triclinic W2U2Cs2O13 (P-1) / r2SCAN / ΔEf -2.79 eV per atom
CsCuS4 (P212121), holes / r2SCAN + SOC (remark: The holes are so heavy that they may hop rather than move in bands, which the calculation assumes) / maximum S²σ/τ at 300 K 11 ×10¹⁰ W/(m K² s) / maximum S²σ/τ at 600 K 16 ×10¹⁰ W/(m K² s) / maximum S²σ/τ at 900 K 17 ×10¹⁰ W/(m K² s)
BiMo6Se8 (R-3) / r2SCAN / real part of the dielectric constant at a wavelength of 633 nm 15 / imaginary dielectric function ε2(633 nm) 9.7
orthorhombic SnScTlS3 (Cmcm) / r2SCAN+rVV10 / calculated minimum direct energy gap 1.37 eV / bandgap calculated with spin–orbit coupling (SOC) 0.39 eV